Simulation summary

| crystal | space group | method | intraband plasma frequency [eV] | RMS Fermi velocity [×10⁵ m/s] | figure of merit ρ_0λ [×10⁻¹⁶ Ω m²] | smallest intraband plasma frequency [eV] | ħω_p (max) [eV] | ρλ along the most favorable axis [×10⁻¹⁶ Ω m²] |
|---|---|---|---|---|---|---|---|---|
| tetragonal LaAuIn6 | P4/mmm | DFT (r2SCAN) | 4.03 | 7.50 | 24.8 | 3.10 | 4.42 | 21.2 |
| tetragonal Co2ZnAl | P4/mmm | DFT (r2SCAN) | 4.75 | 4.76 | 10.7 | 4.52 | 4.85 | 10.2 |
| trigonal K3LiZn2F9 | P-3m1 | DFT (r2SCAN) | 0.93 | 1.55 | 92.9 | 0.57 | 1.06 | 72.1 |
| orthorhombic YRh4Ge2 | Pnma | DFT (r2SCAN) | 2.07 | 2.64 | 32.5 | 1.57 | 2.75 | 18.7 |